Computed values

AgTaO3 [R-3c], neutral Ag vacancy, 40-atom cell by r²SCAN => average nearest-neighbor outward relaxation at the defect site 0.040 Å, max. displacement of host atoms 0.047 Å
Pt4 S1 Se4 Te3 [Pm], neutral Pt monovacancy (site 3 of 4), 24-atom host supercell by r2SCAN+rVV10 => average nearest-neighbor outward relaxation at the defect site -0.086 Å, max. displacement of host atoms 0.608 Å